Simulation summary

crystal	space group	functional	remark	result
δ-Sb2Te	-	r²SCAN+SOC	The undoped crystal's own electrons and holes change the coefficient by 10 μV/K or more up to 10¹⁹ per cm³ at 300 K, up to 10²⁰ at 600 K and up to 10²⁰ at 900 K, and the second set's often at heavier doping and lower temperature too. Those values, of which some even have their sign reversed, hang on the gap, and on giving electrons and holes the same relaxation time. r2SCAN usually makes a gap too narrow	intrinsic electrical conductivity divided by the relaxation time at 300 K 3.5 ×10¹⁸ per Ω m s; intrinsic electrical conductivity divided by the relaxation time at 600 K 12 ×10¹⁸ per Ω m s; intrinsic electrical conductivity divided by the relaxation time at 900 K 22 ×10¹⁸ per Ω m s
ZrS2 (zirconium(IV) sulfide)	#166	HSE06+SOC	-	intrinsic electrical conductivity divided by the relaxation time at 900 K 0.00099 ×10¹⁸ per Ω m s
Ag2GeTe2S	#36	r²SCAN+SOC	The undoped crystal's own electrons and holes change the coefficient by 10 μV/K or more up to 10¹⁸ per cm³ at 300 K, up to 10¹⁹ at 600 K and up to 10²⁰ at 900 K, and the second set's often at heavier doping and lower temperature too. Those values, of which some even have their sign reversed, hang on the gap, and on giving electrons and holes the same relaxation time. r2SCAN usually makes a gap too narrow. HSE06 gives these bands a gap of 0.62 eV	undoped electrical conductivity over relaxation time along the a axis at 300 K 0.019 ×10¹⁸ per Ω m s; undoped electrical conductivity over relaxation time along the a axis at 600 K 0.35 ×10¹⁸ per Ω m s; undoped electrical conductivity over relaxation time along the a axis at 900 K 1.3 ×10¹⁸ per Ω m s; ratio of b-axis electrical conductivity to relaxation time at 300 K without doping 0.019 ×10¹⁸ per Ω m s; ratio of b-axis electrical conductivity to relaxation time at 600 K without doping 0.32 ×10¹⁸ per Ω m s; ratio of b-axis electrical conductivity to relaxation time at 900 K without doping 1.1 ×10¹⁸ per Ω m s
AgAs2	#14	r²SCAN+SOC	The undoped crystal's own electrons and holes change the coefficient by 10 μV/K or more up to 10¹⁸ per cm³ at 600 K and up to 10¹⁹ at 900 K, and the second set's often at heavier doping and lower temperature too. Those values, of which some even have their sign reversed, hang on the gap, and on giving electrons and holes the same relaxation time. r2SCAN usually makes a gap too narrow. HSE06 gives these bands a gap of 0.95 eV	electrical conductivity divided by relaxation time (undoped, third-best conducting axis, 300 K) 3.1e-05 ×10¹⁸ per Ω m s; electrical conductivity divided by relaxation time (undoped, third-best conducting axis, 600 K) 0.025 ×10¹⁸ per Ω m s; electrical conductivity divided by relaxation time (undoped, third-best conducting axis, 900 K) 0.32 ×10¹⁸ per Ω m s
Nb3TeI7	#156	r²SCAN+SOC	The undoped crystal's own electrons and holes change the coefficient by 10 μV/K or more up to 10¹⁹ per cm³ at 600 K and up to 10²⁰ at 900 K, and the second set's often at heavier doping and lower temperature too. Those values, of which some even have their sign reversed, hang on the gap, and on giving electrons and holes the same relaxation time. r2SCAN usually makes a gap too narrow. HSE06 gives these bands a gap of 1.08 eV	intrinsic electrical conductivity divided by the relaxation time at 300 K 3.1e-05 ×10¹⁸ per Ω m s; intrinsic electrical conductivity divided by the relaxation time at 600 K 0.024 ×10¹⁸ per Ω m s; intrinsic electrical conductivity divided by the relaxation time at 900 K 0.25 ×10¹⁸ per Ω m s
Ba3SrSn2	#72	r²SCAN+SOC	The undoped crystal's own electrons and holes change the coefficient by 10 μV/K or more up to 10¹⁸ per cm³ at 300 K, up to 10¹⁹ at 600 K and up to 10²⁰ at 900 K, and the second set's often at heavier doping and lower temperature too. Those values hang on the gap, and on giving electrons and holes the same relaxation time. r2SCAN usually makes a gap too narrow	intrinsic electrical conductivity divided by the relaxation time at 300 K 0.051 ×10¹⁸ per Ω m s; intrinsic electrical conductivity divided by the relaxation time at 600 K 0.61 ×10¹⁸ per Ω m s; intrinsic electrical conductivity divided by the relaxation time at 900 K 2.1 ×10¹⁸ per Ω m s
Bi4Te3S3	R3m	r²SCAN+SOC	The undoped crystal's own electrons and holes change the coefficient by 10 μV/K or more up to 10¹⁹ per cm³ at 300 K, up to 10²⁰ at 600 K and up to 10²⁰ at 900 K, and the second set's often at heavier doping and lower temperature too. Those values, of which some even have their sign reversed, hang on the gap, and on giving electrons and holes the same relaxation time. r2SCAN usually makes a gap too narrow. HSE06 gives these bands a gap of 0.03 eV	intrinsic electrical conductivity divided by the relaxation time at 300 K 0.73 ×10¹⁸ per Ω m s; intrinsic electrical conductivity divided by the relaxation time at 600 K 1.9 ×10¹⁸ per Ω m s; intrinsic electrical conductivity divided by the relaxation time at 900 K 3.2 ×10¹⁸ per Ω m s
BaAg2SnSe2S2	C2	r²SCAN+SOC	The undoped crystal's own electrons and holes change the coefficient by 10 μV/K or more up to 10¹⁸ per cm³ at 900 K, and the second set's often at heavier doping and lower temperature too. Those values hang on the gap, and on giving electrons and holes the same relaxation time. r2SCAN usually makes a gap too narrow. HSE06 gives these bands a gap of 1.14 eV	electrical conductivity divided by relaxation time (undoped, third-best conducting axis, 300 K) 3.4e-06 ×10¹⁸ per Ω m s; electrical conductivity divided by relaxation time (undoped, third-best conducting axis, 600 K) 0.0038 ×10¹⁸ per Ω m s; electrical conductivity divided by relaxation time (undoped, third-best conducting axis, 900 K) 0.050 ×10¹⁸ per Ω m s
PbPdF4	#140	r²SCAN+SOC	The undoped crystal's own electrons and holes change the coefficient by 10 μV/K or more up to 10¹⁹ per cm³ at 900 K, and the second set's often at heavier doping and lower temperature too. Those values, of which some even have their sign reversed, hang on the gap, and on giving electrons and holes the same relaxation time. r2SCAN usually makes a gap too narrow. HSE06 gives these bands a gap of 2.87 eV; The holes are so heavy that they may hop rather than move in bands, which the calculation assumes	intrinsic electrical conductivity divided by the relaxation time at 900 K 0.0056 ×10¹⁸ per Ω m s
CaSnSeS	Pmm2	HSE06+SOC	-	intrinsic electrical conductivity divided by the relaxation time at 300 K 0.066 ×10¹⁸ per Ω m s; intrinsic electrical conductivity divided by the relaxation time at 600 K 0.58 ×10¹⁸ per Ω m s; intrinsic electrical conductivity divided by the relaxation time at 900 K 1.6 ×10¹⁸ per Ω m s
Cu2InGaSe4	I-4	HSE06+SOC	-	undoped electrical conductivity over relaxation time along the a axis at 600 K 0.00020 ×10¹⁸ per Ω m s; undoped electrical conductivity over relaxation time along the a axis at 900 K 0.010 ×10¹⁸ per Ω m s; intrinsic electrical conductivity in the c direction divided by the relaxation time at 600 K 0.00018 ×10¹⁸ per Ω m s; intrinsic electrical conductivity in the c direction divided by the relaxation time at 900 K 0.0097 ×10¹⁸ per Ω m s
ZrTiSe4	#10	HSE06+SOC	-	electrical conductivity divided by relaxation time (undoped, third-best conducting axis, 300 K) 0.0034 ×10¹⁸ per Ω m s; electrical conductivity divided by relaxation time (undoped, third-best conducting axis, 600 K) 0.17 ×10¹⁸ per Ω m s; electrical conductivity divided by relaxation time (undoped, third-best conducting axis, 900 K) 0.91 ×10¹⁸ per Ω m s
Rb2C6O4Br2·2H2O	P21/c	r²SCAN+SOC	The undoped crystal's own electrons and holes change the coefficient by 10 μV/K or more up to 10¹⁸ per cm³ at 900 K, and the second set's often at heavier doping and lower temperature too. Those values hang on the gap, and on giving electrons and holes the same relaxation time. r2SCAN usually makes a gap too narrow. HSE06 gives these bands a gap of 2.29 eV	intrinsic electrical conductivity divided by the relaxation time at 900 K 0.00067 ×10¹⁸ per Ω m s
NiRhAs	#129	HSE06+SOC	-	undoped electrical conductivity over relaxation time along the a axis at 300 K 280 ×10¹⁸ per Ω m s; undoped electrical conductivity over relaxation time along the a axis at 600 K 280 ×10¹⁸ per Ω m s; undoped electrical conductivity over relaxation time along the a axis at 900 K 270 ×10¹⁸ per Ω m s; intrinsic electrical conductivity in the c direction divided by the relaxation time at 300 K 220 ×10¹⁸ per Ω m s; intrinsic electrical conductivity in the c direction divided by the relaxation time at 600 K 220 ×10¹⁸ per Ω m s; intrinsic electrical conductivity in the c direction divided by the relaxation time at 900 K 220 ×10¹⁸ per Ω m s
RhSnTe	#14	r²SCAN+SOC	The undoped crystal's own electrons and holes change the coefficient by 10 μV/K or more up to 10¹⁸ per cm³ at 300 K, up to 10¹⁹ at 600 K and up to 10²⁰ at 900 K, and the second set's often at heavier doping and lower temperature too. Those values hang on the gap, and on giving electrons and holes the same relaxation time. r2SCAN usually makes a gap too narrow. HSE06 gives these bands a gap of 0.49 eV	undoped electrical conductivity over relaxation time along the best-conducting direction at 300 K 0.028 ×10¹⁸ per Ω m s; undoped electrical conductivity over relaxation time along the best-conducting direction at 600 K 0.68 ×10¹⁸ per Ω m s; undoped electrical conductivity over relaxation time along the best-conducting direction at 900 K 2.9 ×10¹⁸ per Ω m s; undoped conductivity-to-relaxation-time ratio in the second most conductive principal direction at 300 K 0.014 ×10¹⁸ per Ω m s; undoped conductivity-to-relaxation-time ratio in the second most conductive principal direction at 600 K 0.53 ×10¹⁸ per Ω m s; undoped conductivity-to-relaxation-time ratio in the second most conductive principal direction at 900 K 2.7 ×10¹⁸ per Ω m s
LuBi2O4I	#123	r²SCAN+SOC	-	undoped electrical conductivity over relaxation time along the a axis at 900 K 0.0024 ×10¹⁸ per Ω m s; intrinsic electrical conductivity in the c direction divided by the relaxation time at 900 K 0.00075 ×10¹⁸ per Ω m s